Cu₃TiS₄ in P-43m, No. 215 / r²SCAN / distance between the nearest copper and sulfur atoms: 2.28 Å / distance between the nearest titanium and sulfur atoms: 2.29 Å
Sm₉Ga₄ in I4/m, No. 87, (110) facet, terminated by a half layer of Ga, with Sm beneath / r²SCAN / work function: 3.2 eV
Co₃Ga₄ in R-3m, No. 166, (0001) facet, Ga-terminated, with Co beneath / r²SCAN / mean of the two principal surface stresses (tension positive): 1.3 N/m
ordered LaPt₂Sb₁.₅As₀.₅ in P-4m2, No. 115 / r²SCAN / ratio of absorption cross-section to particle volume for a small sphere suspended in water at wavelengths of 400 to 700 nm: 17 μm²/μm³ / ratio of absorption cross-section to particle volume for a small sphere suspended in water at wavelengths of 700 to 1350 nm: 7.1 μm²/μm³